First-principles data

compound	symmetry	case	functional	result
Rb3CeSb2Te6	C2/m	-	r2SCAN+rVV10	convex hull distance ΔE_hull 8 meV per atom; cohesion energy 3.24 eV atom⁻¹; density 5.13 g/cm3; DFT+SOC formation energy -0.938 eV atom⁻¹
Ca2MnPtO6	C2/m	-	r2SCAN+U	mean Bader charge on calcium atoms 1.61 e; mean Bader charge on manganese atoms 2.00 e; mean Bader charge on platinum atoms 1.63 e; mean Bader charge on oxygen atoms -1.14 e
VSe2	Cmce	sheet, 4 layers	r2SCAN+D3(BJ)	surface electron affinity (EA) 5.32 eV
Sr4LaFe4CrO15	Cm	-	r2SCAN+U	formation energy from the elements -2.44 eV atom⁻¹
K3ScH5F	P1	-	DD-RSH-CAM	computed bandgap energy 6.55 eV
La6AgIn	I4/mmm	-	r2SCAN meta-GGA	mean Bader charge on lanthanum atoms 0.44 e; mean Bader charge on silver atoms -1.23 e; mean Bader charge on indium atoms -1.43 e
YRuSi	P4/nmm	-	DFT (PBEsol)	lowest ω_opt(Γ) (< 0 if imaginary) 130.8 cm^-1
Ag2MnF5	C2/c	-	r2SCAN+U	bulk modulus B0 58 GPa
YCuSi2	Cmcm	-	r2SCAN meta-GGA	ρph(300 K) along the best-conducting direction (r2SCAN) 17.24 μΩ·cm; resistivity anisotropy ρ_max/ρ_min (r2SCAN) 1.30; r2SCAN electron-phonon resistivity at 77 K in the Ziman approximation 2.49 μΩ·cm; temperature coefficient of the phonon-limited resistivity at 300 K in r2SCAN 0.390 % per K; τ_Drude (300 K, r2SCAN) 17.2 fs; r2SCAN plasma frequency 3.78 eV
HfSH2	I4mm	-	HSE06 hybrid DFT	computed bandgap energy 1.18 eV
Zr2Ga on CdS(000-1)	-	-	r2SCAN meta-GGA	specific interfacial energy -1.06 J m-2
Rb5Pu3O12	P-62m	-	r2SCAN meta-GGA	volume magnetization μ0M 0.15 T; spin polarisation at the Fermi level 100 %